DFT results

At the Boltzmann equation in r²SCAN, with S's mass set to 96 level, Er2AlS [Cmcm] (temperature: 300, mass of: S, mass: 96.0) (remark: without scattering by electrons; metallic, and in good metals electrons carry most of the heat; the lattice part leaves out scattering by electrons, so may be too high) shows a directionally averaged κ_L at 300 K from the r2SCAN phonon BTE with one element's mass altered of 6.01 W/m·K, a lattice thermal conductivity along the most conductive direction at 300 K (BTE, r2SCAN, atomic mass of one element changed) of 7.35 W/m·K, a smallest principal component of the lattice thermal conductivity tensor at 300 K from the Boltzmann transport equation with r²SCAN and a modified mass for one element of 4.25 W/m·K, a r2SCAN-BTE phonon thermal conductivity anisotropy factor (highest/lowest direction) at 300 K after changing the atomic mass of one element of 1.73, a mean phonon thermal conductivity of the isotopically pure crystal at 300 K from the Boltzmann transport equation in r2SCAN, with the mass of one element altered of 6.05 W/m·K and a κ_ph,a (300 K, r2SCAN BTE, modified mass for one atomic species) of 6.42 W/m·K.

At the DFT-r2SCAN level, SrNiAlSi2 [I-4m2] shows an EFG V_zz (Sr) of 0.32 ×10²¹ V/m², a strontium electric field gradient (EFG) asymmetry parameter of 0.00, a size of the Sr NMR quadrupolar coupling C_Q of 2.40 MHz, a highest zero-field quadrupole resonance frequency of the Sr nuclei of 0.399 MHz, an EFG V_zz (Ni) of -0.41 ×10²¹ V/m² and a nickel electric field gradient (EFG) asymmetry parameter of 0.00.

According to r²SCAN+U, ZnMnO2 [Pna21] has an electron density-of-states effective mass of 0.28 m0, an effective density of states for electrons at T = 300 K of 3.8e+18 per cm³, an energy of the next same-spin conduction band above the lowest conduction band of 3.47 eV, a hole mass of 3.1 m0, a m_h* (DOS) of 6.4 m0 and an effective density of states for holes at T = 300 K of 4.1e+20 per cm³.

According to r²SCAN+SOC, the neutral V_Hf defect (site 1 of 3) in Hf3Nb3TiC7 [Cm] (calculated in a cell of 42 atoms) has a mean density of states in a window of roughly ±0.4 eV centred on E_F of 0.269 states/eV per atom.

According to DFT-PBEsol, ordered Sr2.5Ca0.5Hg2 [P4/mmm] has a formation enthalpy of -0.47 eV atom⁻¹.

According to r²SCAN+D4, C22H12S2 [P21] (at 4 GPa) has a m_h* (harmonic average over directions) of 1.773 m0.

According to DFT-r2SCAN, In2CO [R-3m] (+1.6% biaxial strain in the (0001) plane) has a lattice parameter along the a axis of 3.533 angstrom, a unit-cell parameter c of 33.67 angstrom, a density ρ of 7.055 g cm⁻³, a mean NN distance of 2.249 angstrom, a shortest center-to-vertex distance in the In coordination polyhedron of 2.173 angstrom and a longest In–neighbour distance in the first coordination sphere of 2.521 angstrom.

According to DFT-r2SCAN, Ca2PtGa3 [Cm] has a volume-specific absorption cross-section σ_abs/V of a small sphere in H₂O (400–700 nm) of 17 μm²/μm³ and a volume-specific absorption cross-section σ_abs/V of a small sphere in H₂O (700–1350 nm) of 5.3 μm²/μm³.

At the DFT-r2SCAN level, Nb2RhIr [P4/mmm] shows a formation enthalpy of -0.53 eV atom⁻¹.

At the DFT-r2SCAN level, the 119Sn Mössbauer parameters of Nb4SnC2Sb [P-6m2] shows a δ_IS (Sn, rel. to CaSnO3 or SnO2) of 1.98 mm/s, a quadrupole splitting ΔE_Q of Sn of 2.17 mm/s, an EFG V_zz (Sn) of -26.1 ×10²¹ V/m² and a tin electric field gradient (EFG) asymmetry parameter of 0.00.

At the DFT-r2SCAN level, the neutral V_Zn defect in Zn2H2O [I-4m2] (Zn-rich conditions) shows a ΔE_f of 0.72 eV.

According to DFT-r2SCAN, YNi4Zn [Cmmm] has a 44 component of the elastic stiffness tensor in Voigt notation of 51.0 GPa, a 55 component of the elastic stiffness tensor in Voigt notation of 88.1 GPa and a 66 component of the elastic stiffness tensor in Voigt notation of 57.1 GPa.

According to r²SCAN+U, NiSnO3 [R3c] has a Ni root mean square displacement (1D RMSD) at 298 K of 0.063 angstrom, a Sn root mean square displacement (1D RMSD) at 298 K of 0.054 angstrom and an O root mean square displacement (1D RMSD) at 298 K of 0.069 angstrom.

At the r²SCAN+rVV10 level, Ba3AuAs [C2/m] shows a DOS at E_F with SOC of 0.52 per eV per atom.

According to GAM, Y6Pd2LiHg3 [I4mm] has an atomic volume of 25.5 A^3/atom.

According to r²SCAN+rVV10, C9H10Cl2CuN2 [P-1] has a 45 component of the elastic stiffness tensor in Voigt notation of -0.9 GPa, a 46 component of the elastic stiffness tensor in Voigt notation of -1.3 GPa and a 56 component of the elastic stiffness tensor in Voigt notation of -1.7 GPa.

According to r²SCAN with spin–orbit coupling, TiTa2Mn3 [P4/mmm] has a μ₀M_spin of 0.08 T.

Measurements on FeTe2 (Pnnm) find a formation enthalpy of -17.3 kcal/mol, or -0.25 eV/atom (ε, 298 K). At the r²SCANh level, frohbergite (FeTe2) shows a formation enthalpy of 0.01 eV atom⁻¹.

At the r²SCAN+U level, Bi2NiGaO6 [R3] (evaluated at temperature T = 300 K) shows an a-axis lattice thermal conductivity of a single 100 nm grain of 2.9 W/m·K, a single-grain lattice thermal conductivity κ_l (b axis, 100 nm grain) of 2.9 W/m·K and an intragrain lattice thermal conductivity along c for a grain size of 100 nm of 2.6 W/m·K.

According to r²SCAN+rVV10, SnSe [Fmm2] (P = 1 GPa) has a mean density of states in a window of roughly ±0.2 eV centred on E_F of 0.104 states/eV per atom.

According to r²SCAN+rVV10, GdIrCl6 [C2] has a nearest-neighbour bond length d(Ir–Cl) of 2.36 angstrom and a nearest-neighbour bond length d(Gd–Cl) of 2.66 angstrom.

At the DFT-r2SCAN level, GdF3 [Pnma] (evaluated at temperature T = 600 K) shows a 3rd-order/2nd-order force ratio in percent for thermal displacements with classical statistics of 22, a four-phonon percentage of the total scattering rate of heat-carrying phonons of 9 and a tunnelling contribution as a percentage of thermal conductivity of 24.

According to DFT-r2SCAN, CoNi6Cu2 [P-6m2] has a R at λ = 450 nm of 63 %, a R at λ = 550 nm of 69 %, a R at λ = 633 nm of 69 % and a R at λ = 650 nm of 69 %.

According to PBEsol+DMFT, Co2Pd2Cu3 [Imm2] has a maximum long-time d-shell magnetic moment in the paramagnetic phase of 1.695 Bohr magnetons and a highest instantaneous on-site magnetic moment of the d electrons of 1.883 Bohr magnetons.